DFT results

| Crystal | Symmetry | Case | Functional | Result |
|---|---|---|---|---|
| thortveitite (scandium disilicate) | - | O 1s level | DFT-HSE06 | binding energy from the valence band top 527.05 eV |
| monoclinic copper germanium sulfide | - | Cu 2p3/2 level | DFT-HSE06 | binding energy from the valence band top 929.72 eV |
| tetragonal strontium molybdate | - | Mo 3d5/2 level | DFT-HSE06 | binding energy from the valence band top 228.29 eV |
| zinc-blende magnesium telluride | - | Mg 2p3/2 level | DFT-HSE06 | binding energy from the valence band top 49.31 eV |
| fersmite (calcium metaniobate) | - | Nb 3d level, reference: niobium, in space group 229 | DFT-r2SCAN | binding energy from the valence band top 204.33 eV; binding energy shift 2.03 eV; initial state part of the shift 0.10 eV; screening part of the shift 1.93 eV |
| ordered GaAs0.875P0.125 | F-43m | As 3d level, reference: arsenic, in space group 166 | DFT-r2SCAN | binding energy from the valence band top 40.46 eV; binding energy shift -1.24 eV; initial state part of the shift -1.55 eV; screening part of the shift 0.31 eV |
| Ga4Sb3As | P-43m | As 3d5/2 core level | DFT-HSE06 | binding energy from the valence band top 40.46 eV |
| low-temperature orthorhombic La2NiO4 | - | Ni 2p3/2 level | r2SCAN+U | binding energy from the valence band top 856.05 eV |
| Ba2VO(PO4)2 | C2/c | P 2p3/2 core level | DFT-HSE06 | binding energy from the valence band top 130.79 eV |
| MgZn3Se4 | P-43m | Se 3d5/2 core level | DFT-HSE06 | binding energy from the valence band top 52.31 eV |
| clinopyroxene MgGeO3 | C2/c | O 1s core level, reference: IrO2, in space group 136 | DFT-r2SCAN | binding energy from the valence band top 529.22 eV; binding energy shift -0.78 eV; initial state part of the shift -3.10 eV; screening part of the shift 2.32 eV |
| palladium(II) nitrate | P21/c | O 1s level, reference: IrO2, in space group 136 | DFT-r2SCAN | binding energy from the valence band top 531.71 eV; binding energy shift 1.71 eV; initial state part of the shift -0.30 eV; screening part of the shift 2.02 eV |
| monoclinic zinc diphosphide | - | Zn 2p3/2 level | DFT-HSE06 | binding energy from the valence band top 1018.74 eV |
| manganese metasilicate clinopyroxene | - | O 1s level | DFT-HSE06 | binding energy from the valence band top 529.12 eV |
| SrRu2O6 | P-31m | Sr 3d core level, reference: strontium, in space group 225 | DFT-r2SCAN | binding energy from the valence band top 131.72 eV; binding energy shift -2.48 eV; initial state part of the shift -3.97 eV; screening part of the shift 1.49 eV |
| orthorhombic copper cadmium germanium sulfide | - | Cd 3d level, reference: cadmium, in space group 194 | DFT-r2SCAN | binding energy from the valence band top 405.26 eV; binding energy shift 0.06 eV; initial state part of the shift -0.88 eV; screening part of the shift 0.94 eV |
| In7GeIrO8 | F-43m | O 1s level, reference: IrO2, in space group 136 | DFT-r2SCAN | binding energy from the valence band top 529.35 eV; binding energy shift -0.65 eV; initial state part of the shift -1.66 eV; screening part of the shift 1.01 eV |
| CuMoO4-III | P-1 | Mo 3d core level, reference: molybdenum, in space group 229 | DFT-r2SCAN | binding energy from the valence band top 230.23 eV; binding energy shift 2.33 eV; initial state part of the shift 1.17 eV; screening part of the shift 1.15 eV |
| MgCrV(PO4)2F2 | P-1 | V 2p3/2 level | r2SCAN+U | binding energy from the valence band top 515.27 eV |
| magnesium orthovanadate | Cmce | O 1s level | DFT-HSE06 | binding energy from the valence band top 526.56 eV |
| C8H8CuN6O4 | P21/c | C 1s level | DFT-HSE06 | binding energy from the valence band top 284.92 eV |
| K2P3 | Fddd | P 2p3/2 core level | DFT-HSE06 | binding energy from the valence band top 128.95 eV |
| disilver trioxide | Fdd2 | O 1s level, reference: IrO2, in space group 136 | DFT-r2SCAN | binding energy from the valence band top 527.94 eV; binding energy shift -2.06 eV; initial state part of the shift -1.89 eV; screening part of the shift -0.16 eV |
| BaSiO3 | P212121 | Si 2p core level, reference: silicon, in space group 227 | DFT-r2SCAN | binding energy from the valence band top 99.22 eV; binding energy shift 0.43 eV; initial state part of the shift -1.85 eV; screening part of the shift 2.29 eV |
| lutetium carbodiimide | R-3c | C 1s level | DFT-HSE06 | binding energy from the valence band top 284.44 eV |
| monocalcium aluminate-II | - | O 1s level | DFT-HSE06 | binding energy from the valence band top 526.77 eV |
| Ag3SbBr2F6 | C2/m | Sb 3d5/2 level | DFT-HSE06 | binding energy from the valence band top 527.68 eV |
| tetradymite Bi2Te2S | - | S 2p level, reference: 2H-TaS2, in space group 194 | DFT-r2SCAN | binding energy from the valence band top 160.62 eV; binding energy shift -0.19 eV; initial state part of the shift 0.05 eV; screening part of the shift -0.24 eV |